Calculations on rhombohedral GaS (R-3m, no. 166) with BEEF-vdW yield a volume of the unit cell (hexagonal axes) of 284.5 Å³ and a number of atoms in the cell of 12.

With r²SCAN, we obtain for tetragonal LiBSe2 (I-42d, no. 122) a volume of the unit cell of 284.4 Å³ and a number of atoms in the cell of 16.

With HSE, we obtain for NaSrLaBr6 (P3) a volume of the unit cell (9 atoms) of 265.4 Å³.

With GFN1-xTB (tight binding), we obtain for trigonal Ge5C (P3m1, no. 156) a volume of the unit cell (6 atoms) of 123.7 Å³.

Calculations on rhombohedral CaCdZn5Se7 (R3m, no. 160) with PET-OMat-S (machine-learned potential) yield a volume of the unit cell (hexagonal axes) of 1090 Å³ and a number of atoms in the cell of 42.

Calculations on Pb2LaIrO6 (R-3) with MACE-MPA-0 (machine-learned potential) yield a volume of the unit cell (hexagonal axes, 30 atoms) of 465.2 Å³ and a volume per atom of 15.51 Å³.

With GGA-PBEsol, we obtain for orthorhombic TiSi3O8 (Immm, no. 71) a volume of the unit cell (Z = 2) of 204.2 Å³.

Calculations on In2Ga3PAs4 (R3m) with PET-OMAD-S (machine-learned potential) yield a volume of the unit cell (hexagonal axes) of 731.0 Å³ and a number of formula units Z of 3.

Calculations on triclinic Ca7Mn(O2)8 (P1, no. 1) with r²SCAN0 yield a volume of the unit cell of 289.2 Å³ and a number of formula units Z of 1.

Calculations on rhombohedral Cd2HgCu2S5 (R3m, no. 160) with r²SCAN yield a volume of the unit cell (hexagonal axes) of 656.6 Å³ and a number of formula units Z of 3.

With r²SCAN, we obtain for M-YTaO4 (C2/c, no. 15) a volume of the unit cell (24 atoms) of 294.2 Å³.

Calculations on CaPb(BO3)2 (R-3) with HSE06+D3 yield a volume of the unit cell (hexagonal axes, 30 atoms) of 340.8 Å³ and a volume per atom of 11.36 Å³.

With LDA, we obtain for PbIn2O4 (R-3m) a volume of the unit cell (hexagonal axes) of 331.2 Å³ and a number of formula units Z of 3.

Calculations on Mg2EuAs2 (P-3m1) with r²SCAN yield a volume of the unit cell of 121.1 Å³, a number of atoms in the cell of 5 and a volume per atom of 24.22 Å³.

With SevenNet-l3i5 (machine-learned potential), we obtain for Cu (Fm-3m) a volume of the unit cell of 47.16 Å³ and a number of atoms in the cell of 4.

Calculations on NaCdPb (P4/nmm) with GGA-PBE yield a volume of the unit cell (Z = 2) of 173.4 Å³ and a volume per atom of 28.90 Å³.

With r²SCAN+rVV10, we obtain for monoclinic Cs2NaInI4 (P2/m, no. 10) a volume of the unit cell (8 atoms) of 368.2 Å³.

Calculations on tetragonal SnO2 (P4_2/nmc, no. 137) with r²SCAN yield a volume of the unit cell (Z = 2) of 68.61 Å³.

Calculations on cubic Rh (Fm-3m, no. 225) with PW91 yield a volume of the unit cell of 56.57 Å³ and a number of atoms in the cell of 4.

With LDA, we obtain for monoclinic Cs2SrSn2S4 (C2/m, no. 12) a volume of the unit cell (18 atoms) of 529.9 Å³.

Calculations on orthorhombic ScZrP (Pnma, no. 62) with r²SCAN yield a volume of the unit cell of 219.1 Å³, a number of atoms in the cell of 12 and a volume per atom of 18.26 Å³.

With GGA-PBEsol, we obtain for orthorhombic Cs4CdHgTe4 (I222, no. 23) a volume of the unit cell of 887.1 Å³ and a number of formula units Z of 2.

With r²SCAN+rVV10, we obtain for orthorhombic Y4AsTe3 (Cmmm, no. 65) a volume of the unit cell (Z = 2) of 448.0 Å³ and a volume per atom of 28.00 Å³.

Calculations on monoclinic Nb8BC3 (C2/m, no. 12) with r²SCAN yield a volume of the unit cell (Z = 2) of 341.0 Å³.